Computed values

Q: What does GFN1-xTB (tight binding) give for GeSi3 in Fmm2?
A: The unit cell volume (16 atoms) is 379.2 Å³.

Q: What does HSE06+D3 give for tetragonal ThAgAsO in P4/nmm?
A: The cell volume (8 atoms) is 139.1 Å³.

Q: What does r2SCAN give for CaMnSb2 in P4/nmm?
A: The conventional cell volume (8 atoms) is 209.1 Å³.

Task: estimate the GFN1-xTB (tight binding) result for NbMoS4 in P-6m2 (remark: doubtful: it relaxed to a cell whose proportions differ from the given one's by over 8%).
Answer: volume of the unit cell (6 atoms) 102.3 Å³ and volume per atom 17.04 Å³

Q: What does r2SCAN give for monoclinic SrCuMnTe3 in P2_1/m?
A: The unit-cell volume is 337.0 Å³ and the number of atoms in the cell is 12.

Task: estimate the MACE-MPA-0 (machine-learned potential) result for tetragonal MgC2 in P4_2/mnm.
Answer: volume of the conventional unit cell (6 atoms) 76.65 Å³

Task: estimate the LAK result for fluorite-type TiH2.
Answer: unit-cell volume (Z = 4) 87.86 Å³

Task: estimate the PBE result for tetragonal Ti5CN4 in I4/m.
Answer: unit cell volume (20 atoms) 193.9 Å³

Q: What does r2SCAN give for rhombohedral PbZnS2 in R-3m?
A: The volume of the unit cell (hexagonal axes) is 251.9 Å³ and the number of formula units Z is 3.

Q: What does HSE06 give for hexagonal LiBeP in P6_3/mmc?
A: The conventional cell volume (Z = 2) is 83.52 Å³.

Task: estimate the r2SCAN result for monoclinic KNaNb2O6 in Pm.
Answer: volume of the conventional unit cell (10 atoms) 127.3 Å³ and volume per atom 12.73 Å³

Task: estimate the PBEsol result for MoCrAs3P in Cm.
Answer: cell volume V 180.4 Å³ and number of formula units Z 2

Task: estimate the r2SCAN result for tetragonal CsRbTlCl3 in I4/mmm.
Answer: conventional cell volume (Z = 4) 754.8 Å³

Task: estimate the r2SCAN result for monoclinic Ag23SnTcSb7O32 in C2.
Answer: unit cell volume (Z = 2) 1810 Å³ and volume per atom 14.14 Å³

Task: estimate the HSEsol result for orthorhombic MgBeH4 in Pnma.
Answer: unit cell volume (Z = 4) 206.4 Å³ and volume per atom 8.600 Å³

Q: What does r2SCAN give for tetragonal AuCu5 in P4/mmm?
A: The volume of the conventional unit cell (Z = 1) is 75.23 Å³.

Task: estimate the HSE06 result for rhombohedral PbB2HfS6 in R-3.
Answer: volume of the unit cell (hexagonal axes) 662.9 Å³ and number of atoms in the cell 30

Task: estimate the r2SCAN+rVV10 result for tetragonal Nd4As3Se in I4/mmm.
Answer: volume of the unit cell 430.9 Å³ and number of formula units Z 2

Q: What does r2SCAN give for tetragonal Y2Pd3CuAl4 in P-4m2?
A: The volume of the conventional unit cell (10 atoms) is 181.8 Å³ and the volume per atom is 18.18 Å³.

Task: estimate the r2SCAN result for hexagonal NbCu5 in P6_322.
Answer: unit-cell volume (12 atoms) 152.8 Å³

Task: estimate the LDA result for orthorhombic ordered Sn0.125Si0.875 in Amm2.
Answer: unit cell volume (16 atoms) 339.7 Å³ and volume per atom 21.23 Å³

Task: estimate the SevenNet-l3i5 (machine-learned potential) result for Mg2InN in R-3m.
Answer: volume of the conventional unit cell (hexagonal axes) 210.4 Å³ and number of formula units Z 3

Task: estimate the r2SCAN result for tetragonal PdTl2 in I4/mcm.
Answer: unit cell volume 270.5 Å³ and number of formula units Z 4

Task: estimate the PET-MAD-S 1.6 (machine-learned potential) result for hexagonal FrScS2 in P6_3/mmc.
Answer: unit cell volume 214.2 Å³ and number of formula units Z 2

Task: estimate the HSE06 result for triclinic RbSbF3Br in P-1.
Answer: cell volume V (12 atoms) 285.6 Å³ and volume per atom 23.80 Å³

Q: What does OFR2 give for cubic LaIn2 in Fd-3m?
A: The unit-cell volume is 635.6 Å³ and the number of formula units Z is 8.

Task: estimate the r2SCAN result for cubic Fr2PtH6 in Fm-3m.
Answer: cell volume V (36 atoms) 768.2 Å³

Q: What does r2SCAN+rVV10 give for rhombohedral Tl3CaIn3I8 in R-3m?
A: The cell volume (hexagonal axes, 45 atoms) is 1958 Å³ and the volume per atom is 43.52 Å³.

Task: estimate the PBEsol result for orthorhombic Fe3Pd3Pt2 in Pmmm.
Answer: volume of the unit cell 109.6 Å³ and number of atoms in the cell 8

Task: estimate the r2SCAN result for orthorhombic Cu3Ga in Pmmn.
Answer: cell volume V (8 atoms) 97.18 Å³

Q: What does r2SCAN give for cubic ordered Cd0.75Hg0.25Te in Pm-3m?
A: The volume of the unit cell is 225.4 Å³, the number of atoms in the cell is 8 and the volume per atom is 28.18 Å³.

Task: estimate the PBEsol result for rhombohedral MgCdZn2S4 in R3m.
Answer: volume of the unit cell (hexagonal axes) 512.7 Å³ and number of formula units Z 3